La2FeGa6 (Fm-3m) | r²SCAN (remark: metallic, and in good metals electrons carry most of the heat) | B/G ratio: 1.83 | longitudinal wave velocity: 4.36 km/s | shear-wave speed cs: 2.45 km/s | mean sound speed: 2.73 km/s | θD: 299 K | κL,min: 0.70 W m⁻¹ K⁻¹
LaMnNi2 (R-3m) | r²SCAN (remark: metallic, and in good metals electrons carry most of the heat) | B/G ratio: 2.51 | longitudinal wave velocity: 4.24 km/s | shear-wave speed cs: 2.16 km/s | mean sound speed: 2.42 km/s | θD: 273 K | κL,min: 0.68 W m⁻¹ K⁻¹